formula; symmetry; theory; energy relative to the P4/mmm (form 1) phase [meV/atom]
In2 Pd1 Rh1; Fm-3m; PET-OMat-S (machine-learned potential); 13.21